First-principles data

Compound, Space group, Theory, Remark, Result
antifluorite Na2Se, No. 225, r2SCAN+D4, -, unit cell volume (12 atoms) 309.1 Å³; volume per atom 25.76 Å³
Ge3MgN4, No. 19, r2SCAN+rVV10, -, conventional cell volume (32 atoms) 404.5 Å³
SSe4Zn5, No. 82, HSE06, -, cell volume 449.6 Å³; number of formula units Z 2
SrRhAl6, P4/mmm, r2SCAN, -, unit-cell volume 157.7 Å³; number of atoms in the cell 8; volume per atom 19.71 Å³
As2U, No. 129, HSE06, doubtful, unit-cell volume (6 atoms) 132.2 Å³
Ir8Ni, I4/mmm, SCAN, -, unit-cell volume (Z = 2) 239.4 Å³
BiCrF6, No. 148, r2SCAN+rVV10, -, volume of the unit cell (hexagonal axes) 332.6 Å³; number of atoms in the cell 24
Pb4PtS4Se, No. 166, r2SCAN, -, "cell volume V (hexagonal axes, 30 atoms) 733.3 Å³"
Sc3MnC4, Immm, r2SCAN, -, volume of the unit cell (Z = 2) 182.6 Å³
Zn3Be12GeSe16, I-43m, r2SCANh, -, unit cell volume 1212 Å³; number of formula units Z 2
LaMn5O13Sr4, No. 6, r2SCAN+U, -, conventional cell volume 288.4 Å³; number of formula units Z 1
ordered In0.5Ga0.5P0.25Sb0.25As0.5, No. 6, r2SCAN, -, volume of the unit cell 210.6 Å³; number of atoms in the cell 8
CuF4Mg, No. 14, r2SCAN, -, unit cell volume 133.2 Å³; number of atoms in the cell 12; volume per atom 11.10 Å³
anatase (O2Ti), -, r2SCAN, -, unit cell volume 137.5 Å³; number of atoms in the cell 12
Ni5S8, No. 216, r2SCAN+rVV10, -, unit-cell volume 814.3 Å³; number of formula units Z 4
SrTe, No. 194, LDA, -, unit cell volume (Z = 2) 141.0 Å³
Bi2O5Ta, No. 13, r2SCAN+rVV10, -, unit cell volume 968.3 Å³; number of atoms in the cell 64
ordered In0.5Ga1.5Se3, No. 145, r2SCAN+rVV10, -, unit cell volume (30 atoms) 771.6 Å³
KIn(TeO3)2, Pnma, r2SCANh, -, volume of the conventional unit cell 647.2 Å³; number of atoms in the cell 40; volume per atom 16.18 Å³
F2OTe, No. 1, optB86b-vdW, doubtful: it relaxed to a cell whose proportions differ from the given one's by over 8%, volume of the unit cell 59.60 Å³; number of formula units Z 1; volume per atom 14.90 Å³
La6SSb5, No. 12, r2SCAN+rVV10, -, unit cell volume 797.0 Å³; number of formula units Z 2
PPtZr, No. 187, PBE, -, volume of the unit cell (Z = 1) 51.39 Å³; volume per atom 17.13 Å³
CuIrNi, No. 129, r2SCAN, -, unit-cell volume 73.02 Å³; number of atoms in the cell 6
AlGa6O12Sc, No. 148, BEEF-vdW, -, "volume of the unit cell (hexagonal axes, Z = 3) 630.3 Å³"